Computed values

Compound; Symmetry; Case; Theory; Remark; Result
MoAu3; R-3m, no. 166; -; HSE06 hybrid DFT; -; lowest zone-center optical phonon frequency (negative if imaginary) 39.98 cm⁻¹
Ca2WO5; C2; -; HSE06 hybrid DFT; -; formation energy -2.74 eV atom⁻¹
Ge2STe3; Cm; -; RPA@r²SCAN; doubtful: it includes the strain energy of another functional's geometry; formation energy -0.05 eV atom⁻¹
LaZrTaO6; P-31c, no. 163; -; r2SCAN meta-GGA; -; "lowest zone-center optical phonon frequency (negative if imaginary) 71.18 cm⁻¹; orientationally averaged electronic relative permittivity εr,∞ 4.189; direction-averaged n(0) 2.047; optical birefringence (extraordinary minus ordinary) -0.175"
Sr3Cu2O4F2; I4/mmm, no. 139; -; HSE06 hybrid DFT; -; computed energy band gap 2.57 eV
Y3Mg3PtAl2; P-62m, no. 189; -; r2SCAN meta-GGA; -; "plasma energy 3.23 eV; rms electron group velocity at EF 3.87 ×10⁵ m/s; resistivity–mean free path product (ρλ) 20.1 ×10⁻¹⁶ Ω m²; lowest plasma frequency ωp 2.55 eV; ωp,max 4.28 eV; electrical resistivity times electron mean free path (ρ·λ) for transport along the best axis 12.1 ×10⁻¹⁶ Ω m²"
CaMg5Se6; C2/m, no. 12; free carriers (electrons); HSE06 + SOC; -; "max. power factor/τ (T = 300 K) 6.3 ×10¹⁰ W/(m K² s); max. power factor/τ (T = 600 K) 19 ×10¹⁰ W/(m K² s); max. power factor/τ (T = 900 K) 35 ×10¹⁰ W/(m K² s)"
Ba2Au2Sn; Immm; (010) surface, 6.4 Å film; DFT (PBEsol); -; surface energy 0.50 J/m2
Sc2Ni5AlB2; P4/mbm, no. 127; -; r2SCAN meta-GGA; -; "small-sphere absorption in water over the 400–700 nm range 17 μm²/μm³; small-sphere absorption in water over the 700–1350 nm range 7.9 μm²/μm³"
Sr2Rh2Zn3; C2/m, no. 12; -; r2SCAN meta-GGA; -; "n(Rh 4d) per atom summed over filled states 9.0; normalized first moment of the occupied Rh 4d projected density of states about EF -2.00 eV; n(Zn 3d) per atom summed over filled states 10; normalized first moment of the occupied Zn 3d projected density of states about EF -7.23 eV"
LaIn2Sb; P4/mmm, no. 123; -; r²SCAN+rVV10; -; "mean Bader effective charge QB of La 1.33 e; mean Bader effective charge QB of In -0.20 e; mean Bader effective charge QB of Sb -0.94 e"
CeU4CN4; R-3m, no. 166; -; r2SCAN meta-GGA; -; "plasma energy 2.44 eV; rms electron group velocity at EF 2.06 ×10⁵ m/s; resistivity–mean free path product (ρλ) 18.5 ×10⁻¹⁶ Ω m²; lowest plasma frequency ωp 2.33 eV; ωp,max 2.49 eV; electrical resistivity times electron mean free path (ρ·λ) for transport along the best axis 17.1 ×10⁻¹⁶ Ω m²"
GeBrF; P2_1/m, no. 11; -; r²SCAN+rVV10; -; "electron effective mass along a direction 3° from [001] 0.15 m_e; b-axis electron effective mass 1.1 m_e; electron effective mass m* along a direction tilted 3° from the reciprocal axis a* 1.6 m_e"
α-GeSe; Pnma; Al on Ge's site, in the growth that favours it most; r²SCAN+rVV10 with HSE06 band edges; -; "formation energy at the VBM for charge state +1 1.09 eV; formation energy at the VBM for charge state 0 1.56 eV; formation energy at the VBM for charge state -1 2.43 eV"
Hf2AgCu(110) surface; P4mm, no. 99; t_film = 11.7 Å; HSE06 hybrid DFT; -; density of states within about 0.2 eV of the Fermi energy 0.474 states/eV per atom
In2AlP3; I-4m2, no. 119; temp. 600 K; r2SCAN meta-GGA; -; "frequency below which phonons contribute 50% of κL 45 cm⁻¹; frequency below which phonons contribute 90% of κL 136 cm⁻¹"
TmAu3; Pmmn, no. 59; -; r2SCAN meta-GGA; -; "reflectance at a wavelength of 450 nm 48 %; reflectance at a wavelength of 550 nm 61 %; reflectance at a wavelength of 633 nm 65 %; reflectance at a wavelength of 650 nm 65 %"
PbHfF6; Cmme, no. 67; -; HSE06 hybrid DFT; -; computed energy band gap 6.64 eV
As2O5 (100) with a TiTc (100) overlayer; -; -; r²SCAN+rVV10; this method failed a lab check: work of separation; ideal work of separation 6.23 J/m2
RaGaSnH; P3m1, no. 156; -; r²SCAN+rVV10; -; "m*_DOS (electrons) 0.062 m_e; 300 K effective density of conduction-band states NC 3.9e+17 cm^-3; E_CB2 − E_CB1 1.48 eV; hole mass 0.22 m_e; mdh* 0.48 m_e; effective density of states in the valence band at 300 K 8.3e+18 cm^-3"
Na2PuBr5; Cmcm, no. 63; -; r²SCAN+U; -; "n(Pu 6d) per atom summed over filled states 1.8; n(Pu 5f) per atom summed over filled states 5.3; occupied Pu 5f band center relative to the valence band maximum -0.66 eV; n(Br 4p) per atom summed over filled states 5.5; occupied Br 4p band center relative to the valence band maximum -1.96 eV"
amorphous Ta2O5; -; Na on Ta's site, mean over sites, Fermi level at the valence band's top, against bcc Na and bcc Ta; r2SCAN meta-GGA; "the same calculation in HSE06 failed its lab check; a learned potential made the glass"; "formation energy of the -2 charge state 11.50 eV; formation energy of the -3 charge state 13.05 eV; formation energy of the -4 charge state 14.03 eV"
ErAc2ScO6; P21/c; -; r2SCAN meta-GGA; -; electron band mass 1.20 m_e
SrAgGa; Imm2, no. 44; -; SCAN; -; density of states within about 0.2 eV of the Fermi energy 0.487 states/eV per atom
CoCu4Ti7; Cmm2, no. 35; -; EAM (force field); -; lowest zone-center optical phonon frequency (negative if imaginary) -34.50 cm⁻¹
TiNbMo4; Cmmm; -; r2SCAN meta-GGA; -; bulk modulus B 222 GPa
TaHfMo2P4; Amm2; -; optB88-vdW; -; density of states within about 0.2 eV of the Fermi energy 0.319 states/eV per atom
Sr2ZrTiO6; C2/m; -; HSE06 hybrid DFT; -; computed energy band gap 4.15 eV
Si2CN4 (100) with an Ag2GeO3 (001) overlayer; -; -; r²SCAN+rVV10; -; "ideal work of separation 1.82 J/m2; shortest interatomic distance across the interface 1.62 Å; interface dipole (ID) -1.21 eV"
C2H3InO5; I-42d, no. 122; -; r²SCAN+rVV10 and r²SCAN; -; "Frohlich constant for electrons 6.66; Fröhlich electron-phonon coupling parameter for holes 6.12; mean polar LO phonon energy 44 meV"
schafarzikite-type NiSb2O4; -; ion: O, by: vacancy, directions: 3; a learned potential (on structures that it relaxed and DFT didn't); here with no correction for the supercell's size; MLIP migration energy for three-dimensional vacancy-mediated O diffusion 1.48 eV
Bi2MoO4(TeO3)2; C2/c, no. 15; -; r²SCAN+rVV10; -; atomic volume 14.3 Å³ per atom